PtLu2CO2 [Immm]
functional: r2SCAN+rVV10
width of the clear window above the lowest plasmon: 0.00 eV
width of the hyperbolic range of photon energy: 2.54 eV
chroma C*: 13
lightness L*: 71
redness a*: 0.00
yellowness b*: 13

ZnBaGeF [P4/nmm]
functional: r2SCAN+rVV10
width of the clear window above the lowest plasmon: 0.04 eV
width of the hyperbolic range of photon energy: 1.04 eV
chroma C*: 12
lightness L*: 62
redness a*: 5
yellowness b*: -11

RhSr2K [P-3m1]
functional: r2SCAN meta-GGA
width of the clear window above the lowest plasmon: 0.00 eV
width of the hyperbolic range of photon energy: 0.00 eV
chroma C*: 10
lightness L*: 74
redness a*: -2
yellowness b*: 9

Li4H3 [R-3m]
functional: r2SCAN meta-GGA
width of the clear window above the lowest plasmon: 2.28 eV
width of the hyperbolic range of photon energy: 1.17 eV
chroma C*: 7
lightness L*: 35
redness a*: 3
yellowness b*: -6